DFT results

compound & space group & method & computed band gap with SOC [eV] \\
\hline
Pd3Pt2Zn2 & C2/m & DFT-r2SCAN & 0.00 \\